Task: estimate the B3LYP result for LiCu7Zn16Al8S32 (I-42m).
Answer: unit cell volume (Z = 2) 2577 Å³

Q: What does LDA give for TiMoN (R3m)?
A: The unit cell volume (hexagonal axes, 9 atoms) is 105.8 Å³ and the volume per atom is 11.76 Å³.

Task: estimate the r²SCAN result for NaAgCl2 (P4/mmm).
Answer: unit cell volume 85.69 Å³ and number of atoms in the cell 4

Task: estimate the rSCAN result for beta′-NbRu.
Answer: unit cell volume 31.49 Å³, number of atoms in the cell 2 and volume per atom 15.75 Å³

Q: What does optPBE-vdW give for LaVSe4 (I4_1/a)?
A: The unit cell volume is 669.3 Å³ and the number of formula units Z is 4.

Q: What does r2SCAN+U give for Cs2MnF4 (Pnma)?
A: The unit cell volume is 630.8 Å³ and the number of formula units Z is 4.

Q: What does GFN1-xTB (tight binding) give for rutile-type RuO2?
A: The unit cell volume is 63.30 Å³ and the number of atoms in the cell is 6.

Task: estimate the r²SCAN result for Mg3RuPd2Pb3 (P-62m).
Answer: unit cell volume 178.5 Å³ and number of formula units Z 1